[DFT-r2SCAN] BAs in F-43m, S diffusing interstitially, zinc-blende, q = 0: migration barrier for 3D diffusion = 1.01 eV
[DFT-r2SCAN] Ga2O3 in C2/m, Pt diffusing interstitially, β-phase, q = 0: migration barrier along [0 1 0] = 0.87 eV, upper-bound migration barrier for 2D percolation within the (2 0 -1) plane = 2.33 eV, three-dimensional diffusion barrier (upper limit) = 2.78 eV
[DFT-r2SCAN] Si in Fd-3m, Bi migration by the vacancy mechanism, diamond-cubic, on Si's site, paired with a vacancy of Si, charge +1 (remark: r2SCAN's barrier changed by -0.30 eV from the smaller supercell to the larger, so it may not be converged in the cell's size; In r2SCAN, at the lowest form, the triplet lies only +0.11 eV from the closed shell before it relaxes, and it has a path only in the smaller cell): migration barrier for 3D diffusion = 1.71 eV
[HSE06 on a learned potential's paths] Al5Y3O12 garnet, vacancy-mediated Y self-diffusion, ion charge: 3, path: the easiest: activation energy for migration = 2.87 eV
[DFT-HSE06] Ge, Mg diffusing interstitially, diamond-cubic, q = +2: activation energy for 3D migration = 0.80 eV
[RPA+ on HSE06's orbitals] C, H diffusing interstitially, diamond-cubic, q = -1: activation energy for 3D migration = 2.30 eV
[DFT-r2SCAN] SiC in F-43m, diffusion of the As_Si-V_Si complex, 3C, q = 0, unpaired electrons: 1: migration barrier for 3D diffusion = 4.34 eV, maximum E_saddle among steps that move the dopant = 4.34 eV
[DFT-HSE06] AlAs in F-43m, diffusion of the In_Al-V_Al complex, zinc-blende, q = -3: migration barrier for 3D diffusion = 1.94 eV, maximum E_saddle among steps that move the dopant = 1.57 eV
[r2SCAN+rVV10 on a learned potential's paths] Sc2Te3 in Fddd, vacancy-mediated Te self-diffusion, ion charge: -2, path: the easiest: activation energy for migration = 1.61 eV
[DFT-r2SCAN] In2O3, Ge diffusing interstitially, bixbyite, q = +2 (remark: this method missed its lab check): activation energy for 3D migration = 0.93 eV
[DFT-r2SCAN] GaN in P63mc, B diffusing interstitially, wurtzite, q = +3: E_mig within the (0 0 1) plane = 1.22 eV, three-dimensional diffusion barrier (upper limit) = 2.36 eV
[DFT-r2SCAN] InP in F-43m, Al migration by the interstitial mechanism, zinc-blende, charge +3: migration barrier for 3D diffusion = 1.63 eV
[DFT-r2SCAN] Nb in Im-3m, F migration by the interstitial mechanism, bcc: migration barrier for 3D diffusion = 0.56 eV
[DFT-r2SCAN] Rh in Fm-3m, vacancy-mediated vanadium diffusion on the Rh sublattice, fcc: migration barrier for 3D diffusion = 1.59 eV, maximum E_saddle among steps that move the dopant = 1.44 eV, diffusional activation energy = 3.50 eV, formation energy ΔEf per vacancy = 1.81 eV, Eb(sol–vac) (attraction positive) = -0.10 eV
[DFT-HSE06] GaSb in F-43m, P diffusing interstitially, zinc-blende, q = +1: migration barrier for 3D diffusion = 0.71 eV
[DFT-HSE06] TaLiO3 in R3c, vanadium diffusing interstitially, rhombohedral, q = +2, unpaired electrons: 3: migration barrier for 3D diffusion = 2.55 eV